First-principles data

| Formula | Symmetry | Functional | Result |
|---|---|---|---|
| monoclinic HfK3S3 | C2/m | r²SCAN+rVV10 | hole mass (at 3° from a) 0.40 m_e; hole mass (at 3° from the normal to the ab plane) 1.2 m_e |
| monoclinic C11H16Cl2N2OPd | C2 | r²SCAN+rVV10 | hole mass (along a) 3.1 m_e |
| triclinic C12H28Cl2CuN4O2 | P-1 | r²SCAN+rVV10 | hole mass (at 5° from [111]) 0.84 m_e; hole mass (at 4° from [1−11]) 10 m_e |
| CmSCl | P21/c | r²SCAN+rVV10 | hole mass (along c) 0.39 m_e; hole mass (along b) 3.8 m_e |
| monoclinic MgHF3 | P2_1/m | r²SCAN+rVV10 | hole mass (along a) 1.9 m_e; hole mass (along b) 9.0 m_e |
| trigonal ScCoAgCl6 | P-31c | r²SCAN+U | hole mass (in the ab plane) 3.4 m_e; hole mass (along c) 2.2 m_e |
| orthorhombic CrBON | Pmc2_1 | r2SCAN | hole mass (along c) 1.1 m_e; hole mass (along a) 10 m_e |
| Rb2KPaF8 | I-4m2 | r2SCAN | hole mass (in the ab plane) 29 m_e |
| trigonal Mg2BaSb2 | P-3m1 | r²SCAN+rVV10 | hole mass (in the ab plane) 0.42 m_e; hole mass (along c) 0.66 m_e |
| Tl3UF8 | I4/mmm | r²SCAN+U | hole mass (in the ab plane) 2.7 m_e |
| monoclinic Bi2SrF8 | C2/m | r2SCAN | hole mass (at 6° from [10−1]) 1.4 m_e; hole mass (at 22° from the normal to the ab plane) 2.6 m_e; hole mass (along b) 2.8 m_e |
| triclinic VNICl3 | P-1 | r²SCAN+U+rVV10 | hole mass (at 4° from b) 1.1 m_e; hole mass (at 16° from [1−11]) 7.5 m_e; hole mass (at 25° from a) 14 m_e |
| orthorhombic PtKCsSe2 | Imm2 | r²SCAN+rVV10 | hole mass (along a) 0.87 m_e; hole mass (along b) 0.96 m_e; hole mass (along c) 3.6 m_e |
| triclinic Na2HPO4·H2O | P-1 | r2SCAN | hole mass (at 10° from [1−10]) 22 m_e; hole mass (at 19° from the normal to the ab plane) 29 m_e |
| orthorhombic Zr2AmCeO7 | Imma | r²SCAN+U | hole mass (along b) 9.8 m_e; hole mass (along a) 36 m_e |
| tetragonal MgKCsF4 | I4mm | r2SCAN | hole mass (in the ab plane) 1.8 m_e; hole mass (along c) 33 m_e |